Sn4CdHg3S8 (P-3m1) by PBEsol → unit cell volume 396.5 Å³, number of formula units Z 1
CaIn2Ge2 (P-3m1) by PBEsol → unit-cell volume 122.1 Å³, number of atoms in the cell 5
Al₂NP (#160) by r²SCAN+SOC → unit cell volume (hexagonal axes) 361.2 Å³, number of formula units Z 6, volume per atom 15.05 Å³
TiReSi (#189) by r²SCAN → volume of the unit cell 128.4 Å³, number of atoms in the cell 9
simple cubic bismuth by PBEsol → volume of the conventional unit cell 33.46 Å³, number of atoms in the cell 1
Sr2MoO5 (P212121) by r²SCAN+rVV10 → cell volume (32 atoms) 475.8 Å³
strontium hafnate (#63) by PET-OMAD-S (machine-learned potential) → volume of the conventional unit cell (40 atoms) 537.2 Å³
Mg4ZnCd3Te8 (R3m) by PBE+D4 → unit cell volume (hexagonal axes, 48 atoms) 1603 Å³